Calculated properties

| Formula | Space group | Functional | Result |
|---|---|---|---|
| Li<sub>12</sub>Fe<sub>4</sub>SbO<sub>32</sub>H<sub>4</sub>P<sub>7</sub> | P1, triclinic | r2SCAN+U | volume of the unit cell 586.8 Å³; number of formula units Z 1; volume per atom 9.780 Å³ |
| ordered Zr<sub>0.5</sub>Ti<sub>0.5</sub>S<sub>2</sub> | Pmmn, orthorhombic | MACE-MPA-0 (machine-learned potential) | volume of the unit cell 293.0 Å³; number of atoms in the cell 12 |
| Fr2RbTaPo4 | I-42m | r2SCAN+rVV10 | volume of the unit cell (Z = 2) 781.8 Å³ |
| B2 RhY | - | revPBE+D3 | volume of the unit cell (Z = 1) 38.46 Å³ |
| W<sub>2</sub>TaZrSi<sub>2</sub> | Fmm2, orthorhombic | hybrid DFT (HSE06) | volume of the unit cell 376.8 Å³; number of atoms in the cell 24 |
| ordered In<sub>0.5</sub>Ga<sub>0.5</sub>S<sub>0.25</sub>Se<sub>0.75</sub> | Pm, monoclinic | PET-OMat-S+D3(BJ) (machine-learned potential) | volume of the unit cell 208.2 Å³; number of atoms in the cell 8 |
| GaRu<sub>3</sub>Y<sub>2</sub> | R-3m, rhombohedral | DFT (r2SCAN) | volume of the unit cell (hexagonal axes) 322.6 Å³; number of atoms in the cell 18; volume per atom 17.92 Å³ |
| InMgBr<sub>2</sub>Cl | P4/mmm, tetragonal | DFT (r2SCAN) | volume of the unit cell 139.2 Å³; number of formula units Z 1 |
| GaSbSeTe<sub>2</sub> | C2/m, monoclinic | DFT (LDA) | volume of the unit cell 536.4 Å³; number of atoms in the cell 20; volume per atom 26.82 Å³ |
| ZnSe | P3, trigonal | r2SCAN+rVV10 | volume of the unit cell (Z = 37) 1706 Å³ |
| NaPaF6 | Fm-3m | DFT (r2SCAN) | volume of the unit cell 670.7 Å³; number of atoms in the cell 32; volume per atom 20.96 Å³ |
| HgAu<sub>2</sub>SiS<sub>2</sub>Se<sub>2</sub> | C2, monoclinic | DFT-PBEsol | volume of the unit cell (Z = 2) 377.7 Å³ |
| Fe<sub>5</sub>O<sub>3</sub>Cl<sub>9</sub> | Amm2, orthorhombic | r2SCAN+U+rVV10 | volume of the unit cell (Z = 2) 675.6 Å³ |
| GaInTe<sub>2</sub> | P-6m2, hexagonal | r2SCAN+D3(BJ) | volume of the unit cell 265.3 Å³; number of formula units Z 2; volume per atom 33.16 Å³ |
| H<sub>3</sub>ClI<sub>2</sub> | Cmc2<sub>1</sub>, orthorhombic | r2SCAN+rVV10 | volume of the unit cell 607.0 Å³; number of formula units Z 4; volume per atom 25.29 Å³ |
| TiV3O8 | P2/m | DFT-PBEsol | volume of the unit cell (Z = 1) 118.1 Å³; volume per atom 9.846 Å³ |